According to hybrid DFT (HSE06), a substitutional Li impurity at the Cd site (LiCd) in Cd3O2S (Cc, No. 9) (site 4a at 0.06 0.4 0.04) has a transition level above valence band (0/-1) of 0.44 eV and a transition level below conduction band (0/-1) of 0.70 eV.

At the r2SCAN+U level, V4O5F7 (P1, No. 1) shows an elastic constant (C45) of -2.1 GPa, an elastic constant (C46) of 0.5 GPa and an elastic constant (C56) of 21.0 GPa.

At the evGW0@r2SCAN level, chalcopyrite CuGaTe2 (I-42d) shows a theoretical band gap of 1.2 eV. When it is measured, the band gap is 1.24 eV (300 K, p-type).

At the DFT (r2SCAN) level, SnPd6Ti5 (Immm, No. 71) shows a resistivity times mean free path along worst axis of 19.5 ×10⁻¹⁶ Ω m² and a spin polarisation of current of 18 %.

According to ensemble Monte Carlo (on r2SCAN's valleys corrected by HSE06), zinc aluminate spinel (Fd-3m, No. 227) (bands: hse06, direction: fastest, kelvin: 300, field: 100, length: 50) has a maximum drift velocity of electrons of 2.49 10⁷ cm/s, a drift velocity of electrons at 100 kV/cm of 1.22 10⁷ cm/s, a mean velocity of electrons over their first 50 nm at 100 kV/cm of 1.15 10⁷ cm/s and an electron mobility along the field by Monte Carlo of 290 cm²/(V s).

According to DFT (r2SCAN), Zr2Cu2Ga3 (Cmcm) has a plasma frequency of 2.84 eV, a rms Fermi velocity of 4.58 ×10⁵ m/s, a resistivity times mean free path of 29.8 ×10⁻¹⁶ Ω m², a lowest plasma frequency of 2.12 eV, a highest plasma frequency of 3.62 eV and a resistivity times mean free path along best axis of 19.0 ×10⁻¹⁶ Ω m².

According to DFT (r2SCAN), Ir7La3Ge2 (R-3m, No. 166) has a formation energy of -0.7 eV/atom.

According to DFT (r2SCAN), Pt4Mg4Sr3 (Immm, No. 71) has a permittivity at 633 nm (ε1) of -5.7 and a permittivity at 633 nm (ε2) of 15.

According to DFT (r2SCAN), Hf3Ni on amorphous HfO2 (remark: a learned potential made the glass) has a work function of the parted electrode of 3.625 eV and a unrelaxed work of separation of 3.777 J/m².

According to DFT (r2SCAN), Ta3Mg5N8 (R-3m, No. 166) has a width of the clear window above the lowest plasmon of 0.25 eV, a width of the hyperbolic range of photon energy of 0.11 eV, a chroma C* of 8, a lightness L* of 53, a redness a* of -2 and a yellowness b* of -8.

At the DFT (r2SCAN) level, MoNbSi (Pnma, No. 62) shows a density of states within about 0.4 eV of the Fermi level of 0.640 states/eV per atom.

At the DFT (r2SCAN) level, Tb2OSeF2 (P63/m, No. 176) (remark: 4f levels left out) shows an energy above hull of 0.0 meV/atom and a density of 7.76 g/cm³.

At the r2SCAN+rVV10 level, Au2PdCs3Br9 (P-3m1, No. 164) shows an electrons per atom (filled shells, Br 4p) of 5.5 and a band centre from the Fermi level (filled shells, Br 4p) of -2.56 eV.

According to DFT (r2SCAN), Au5CuMg6 (Cmmm, No. 65) has a width of hyperbolic range of 0.00 eV and a mean interband ε2 from 800 to 2500 nm of 27.

According to DFT (r2SCAN), IrAuF6 (P-1, No. 2) has an elastic constant (C11) of 64.6 GPa, an elastic constant (C12) of 15.0 GPa, an elastic constant (C13) of 37.1 GPa, an elastic constant (C22) of 33.1 GPa, an elastic constant (C23) of 19.5 GPa and an elastic constant (C33) of 54.6 GPa.

At the r2SCAN + SOC level, lithium boron nitride (P21/c, No. 14) shows a valence spin splitting of 0.00 meV, a valence spin splitting coefficient α of 0.00 eV Å, a conduction spin splitting of 0.00 meV and a conduction spin splitting coefficient α of 0.00 eV Å.

At the DFT (r2SCAN) level, Li2PbO6H6 (P21/c, No. 14) shows an electron mass (along b) of 0.58 m_e, an electron mass (along a) of 0.63 m_e and an electron mass (normal to the ab plane) of 0.80 m_e.

At the BLYP level, lacunar spinel Nb4GaS8 shows a formation energy of -1.0 eV/atom.

At the DFT (r2SCAN) level, stannite-type GaZn2CuS4 (remark: without LO-TO splitting) shows a highest zone-center phonon frequency of 354 cm-1.

According to r2SCAN+rVV10, C15H9ClN4O (P-1, No. 2) has a hole mass (at 13° from [01−1]) of 1.1 m_e and a hole mass (at 19° from [011]) of 8.1 m_e.

At the PBEsol+SOC level, potassium pentafluoromanganate(III) (P4/mmm, No. 123) (remark: not the ground state) shows a largest spin moment on one atom of 3.642 μB and a largest orbital moment on one atom, in size of 0.028 μB.

According to DFT (PBEsol), Cd4ZnBeSe6 (Cm, No. 8) has a bulk modulus of 58 GPa.

According to r2SCAN+rVV10, a PdSiSe3(001) slab (C2/m, No. 12) has a surface ionization energy of 5.9 eV.

According to DFT (r2SCAN), the 121Sb Mössbauer spectrum of ThRu4Sb12 (Im-3) has an isomer shift against InSb (Sb) of -0.19 mm/s, a quadrupole coupling (Sb) of 8.72 mm/s, a field gradient Vzz (Sb) of -19.9 ×10²¹ V/m² and a field gradient's asymmetry (Sb) of 0.32.

At the Stillinger-Weber (force field) level, ZnHg2SeTe2 (Imm2, No. 44) (at 6 GPa) (remark: without LO-TO splitting) shows a highest zone-center phonon frequency of 321 cm-1.

At the DFT (r2SCAN) level, Al2Pt3Ni3 (Pmmm, No. 47) shows a field gradient Vzz (Al) of 0.43 ×10²¹ V/m², a quadrupole coupling size (Al) of 1.52 MHz and a highest NQR line (Al) of 0.454 MHz.

At the DFT (r2SCAN) level, ordered Hf0.375Zr0.625N (R-3m, No. 166) shows an electrons per atom (filled shells, Hf 5d) of 2.3, a band centre from the Fermi level (filled shells, Hf 5d) of -4.88 eV, an electrons per atom (filled shells, Zr 4d) of 2.5, a band centre from the Fermi level (filled shells, Zr 4d) of -4.20 eV, an electrons per atom (filled shells, N 2p) of 4.1 and a band centre from the Fermi level (filled shells, N 2p) of -5.55 eV.

According to r2SCAN+rVV10, Ir(111) on top of wolframite-type InTaO4(010) (remark: this method failed a lab check: a work of adhesion's change between two substrates) has a work of separation of 1.50 J/m², a work of adhesion (at most twice the metal's surface energy) of 1.50 J/m² and a contact angle of 119 degrees.

According to r2SCAN+rVV10, NiBSe3 (C2/m, No. 12) has a volume of 18 Å³/atom.

According to r2SCAN + SOC, Ba3Hf2Se7 (I4/mmm) has a valence spin splitting of 0.00 meV, a valence spin splitting coefficient α of 0.00 eV Å, a conduction spin splitting of 0.00 meV and a conduction spin splitting coefficient α of 0.00 eV Å.

At the hybrid DFT (HSE06) level, a CsNaMoO4·2H2O(101) slab (P212121, No. 19) (terminated by O over Cs, from the bulk band edges) shows a surface ionization energy of 7.2 eV.

According to hybrid DFT (HSE06), CaBiO4CF (Pcca, No. 54) has a theoretical band gap of 4.0 eV.